{"compound": "orthorhombic GaLi5O4", "space_group": "Pbca", "system": "at 600 K", "method": "r2SCAN", "lattice contribution to the thermal conductivity along a within one grain of size 100 nm [W m-1 K-1]": 2.9, "intragranular κ_lat along the b axis (grain size 100 nm) [W m-1 K-1]": 2.7, "lattice thermal conductivity κL of an individual 100 nm crystallite along the c axis [W m-1 K-1]": 2.6}
{"compound": "LiNbO3-type FeO3Sc", "space_group": "R3c", "system": "at 300 K", "method": "r2SCAN+U", "lattice contribution to the thermal conductivity along a within one grain of size 100 nm [W m-1 K-1]": 7.7, "intragranular κ_lat along the b axis (grain size 100 nm) [W m-1 K-1]": 7.7, "lattice thermal conductivity κL of an individual 100 nm crystallite along the c axis [W m-1 K-1]": 7.4}
{"compound": "monoclinic GeO4Pt", "space_group": "C2/m", "system": "at 300 K", "method": "r2SCAN+rVV10", "lattice contribution to the thermal conductivity along a within one grain of size 100 nm [W m-1 K-1]": 8.8, "intragranular κ_lat along the b axis (grain size 100 nm) [W m-1 K-1]": 45, "lattice thermal conductivity κL of an individual 100 nm crystallite along the c axis [W m-1 K-1]": 29}
{"compound": "defect chalcopyrite Ga2HgS4", "space_group": "I-4", "system": "at 300 K", "method": "r2SCAN", "lattice contribution to the thermal conductivity along a within one grain of size 100 nm [W m-1 K-1]": 1.3, "intragranular κ_lat along the b axis (grain size 100 nm) [W m-1 K-1]": 1.3, "lattice thermal conductivity κL of an individual 100 nm crystallite along the c axis [W m-1 K-1]": 1.3}